First-principles data

formula & symmetry & method & remark & conventional cell volume [Å³] & number of atoms in the cell & volume per atom [Å³] \\
\hline
TaRh₂Co & Ama2 & HSE12 & doubtful: the cells may be in different spin or electronic states, so their differences needn't come from the stated change & 214.5 & 16 & 13.40 \\